| Formula | Space group | Theory | Density of states at the Fermi energy [per eV per atom] |
|---|---|---|---|
| orthorhombic Ir3Zn | No. 44 | r2SCAN | 0.44 |